formula & space group & system & theory & G0W0 electron effective mass along the lightest direction [m₀] & G0W0 electron effective mass along the heaviest direction [m₀] & assured electron density-of-states effective mass (G0W0) [m₀] & G0W0 Fermi surface complexity factor for electrons & assured electron Fermi-surface complexity factor N_v*K* at the G₀W₀ level & G0W0 hole effective mass along the lightest direction [m₀] \\
\hline
Cs2PbCdBr3Cl3 & R3, No. 146 & start: r²SCAN, carriers: both & G0W0 from r2SCAN & 0.40 & 0.42 & 0.58 & 3 & 1.5 & 0.60 \\